Simulation summary

Within vdW-DF2, NbO₂ (Fm3̄m, #225) is found to have a conventional cell volume (12 atoms) of 133.0 Å³.